Simulation summary

Within r2SCAN meta-GGA, BaFe2AsP in I4mm is found to have a V_zz(Ba) of -7.07 ×10²¹ V/m², a η_Q(Ba) of 0.21, an abs(C_Q) for Ba of 40.3 MHz, a highest Ba NQR frequency of 20.3 MHz, a V_zz(Fe) of -2.65 ×10²¹ V/m² and a η_Q(Fe) of 0.91.
Within r2SCAN meta-GGA, NiMn2Se4 in C2/m is found to have a V_zz(Ni) of -0.88 ×10²¹ V/m², a η_Q(Ni) of 0.49, an abs(C_Q) for Ni of 3.45 MHz, a highest Ni NQR frequency of 1.79 MHz, a V_zz(Mn) of -0.26 ×10²¹ V/m² and a η_Q(Mn) of 0.59.